Calculated properties

Be4SSe3 in #115 was studied in r2SCAN+rVV10, where its unit cell volume equals 130.8 Å³ and its number of atoms in the cell equals 8. bcc Ag was studied in PBE, where its cell volume equals 35.94 Å³ and its number of atoms in the cell equals 2. Within rMS-RPBEl, As4CoNiW2 in #164 is found to have a unit cell volume (8 atoms) of 119.1 Å³ and a volume per atom of 14.89 Å³. Within r2SCAN, Fe2ScSi2 in #139 is found to have a conventional cell volume of 143.7 Å³, a number of atoms in the cell of 10 and a volume per atom of 14.37 Å³. Within OFR2, Zr2MoAu in P4/mmm is found to have a unit cell volume of 75.28 Å³ and a number of atoms in the cell of 4. Li2GeBr4 in I4/mmm was studied in BEEF-vdW, where its volume of the conventional unit cell (14 atoms) equals 436.4 Å³. La2Pt4Sb3Zn in #115 was studied in r2SCAN, where its cell volume (Z = 1) equals 219.3 Å³ and its volume per atom equals 21.93 Å³. full-Heusler Fe2SnTi was studied in LDA, where its cell volume V (16 atoms) equals 207.0 Å³. PTa in #109 was studied in r2SCAN, where its volume of the unit cell equals 125.8 Å³ and its number of atoms in the cell equals 8. Within r2SCAN, La4Te3 in I-43d is found to have a cell volume V (28 atoms) of 897.4 Å³ and a volume per atom of 32.05 Å³. C16H14F3NO3 in #2 was studied in r2SCAN+rVV10, where its unit cell volume equals 681.5 Å³, its number of formula units Z equals 2 and its volume per atom equals 9.210 Å³. Within PET-OMat-S (machine-learned potential), Ru5Ta2W in #42 is found to have a volume of the unit cell of 486.7 Å³, a number of atoms in the cell of 32 and a volume per atom of 15.21 Å³.